Compound  Space group  Theory  Result
olivine-type lithium nickel phosphate  -  r2SCAN+U  conventional cell volume 274.7 Å³; number of atoms in the cell 28
Ga2GeTe  I-42d  DFT (PBEsol)  conventional cell volume 420.2 Å³; number of formula units Z 4
Pb4GeCSn2  Pm  DFT (PBEsol)  conventional cell volume (8 atoms) 212.4 Å³
tetragonal Rb2CdZrO4  I-4, tetragonal  MACE-MPA-0 (machine-learned potential)  conventional cell volume (Z = 2) 339.4 Å³